Simulation summary

According to r²SCAN+U, IrNiO4 (No. 65) has a cell volume V (12 atoms) of 124.3 Å³.

According to r²SCAN, Pt2YSb (No. 194) has a cell volume (Z = 2) of 162.4 Å³.